First-principles data

When ordered Sc0.5In0.5N [Pmma] is calculated with vdW-DF-cx, the electron effective mass is 0.24 m0.

We ran r²SCAN+rVV10 on TcAgH2F8 [P-1] and found that its electron effective mass is 36.00 m0.

We ran r²SCAN+rVV10 on OsBrCl6 [C2/c] and found that its electron effective mass is 29.00 m0.

When N-Nb2O5 (biaxially strained by +2% in the (001) plane) is calculated with DFT (PBEsol), the electron effective mass is 0.76 m0. In experiments on Nb2O5 (α), the electron mass is 4 m_e (oxygen-deficient, n-type, Seebeck effect).

When the barium bismuth magnesium fluoride BaBiMgF7 [P21/c] is calculated with DFT (r2SCAN), the electron effective mass is 2.70 m0.

When TlYMgCl6 [P-31c] is calculated with r²SCAN+rVV10, the electron effective mass is 3.10 m0.

We ran DFT (PBEsol) on the strontium ruthenium mercury hydride SrRuHgH6 [R3m] (remark: doubtful) and found that its electron effective mass is 1.09 m0.

When NaCrGe2Cl8 [P-1] is calculated with r²SCAN+U+rVV10, the electron effective mass is 5.40 m0.

We ran DFT (r2SCAN) on Y6WO12 [R-3] (+2% uniaxial strain along [0001]) (remark: doubtful) and found that its electron effective mass is 5.85 m0.

We ran DFT (LDA) on NaCNS [Pbcm] and found that its electron effective mass is 1.11 m0.

We ran SOGGA11 on Cs3H2F [Cmcm] and found that its electron effective mass is 0.82 m0.

When C17H10AgF5N4O2 [P-1] is calculated with r²SCAN+rVV10, the electron effective mass is 3.50 m0.